First-principles data

With r2SCAN, we obtain for NaPPtS$_{4}$ in I4/mcm an average volume per atom of 23.8 Å³ per atom.